Task: estimate the r2SCAN result for BaAgCuGeS4 [I-4, #82].
Answer: formation energy -0.93 eV per atom

Q: What does r2SCAN+rVV10 give for Cd3PbO [Pm-3m, #221]?
A: The formation energy is -0.22 eV per atom.